Simulation summary

| Compound | Space group | Method | Distance to the convex hull [meV per atom] | Cohesive energy [eV/atom] | Density of states at the Fermi level [per eV per atom] | Unrenormalised electronic heat capacity coefficient [mJ/(mol K²)] | Volumetric mass density [g/cm3] |
|---|---|---|---|---|---|---|---|
| Sc4PdAgZn2 | R-3m | DFT-r2SCAN | 14 | 3.74 | 0.64 | 12.08 | 5.82 |
| ScZr2NbZn8 | R3m | DFT-r2SCAN | 30 | 3.12 | 0.44 | 12.4 | 7.25 |